DFT results

At the HSE06, as a correction to r2SCAN+rVV10 level, the (010) surface of CdAlSbTe in Pmn21 shows a HSE06 depth of the valence band maximum below the vacuum level of 5.15 eV and a surface hybrid-functional (HSE06) electron affinity at the most stable facet of 3.09 eV.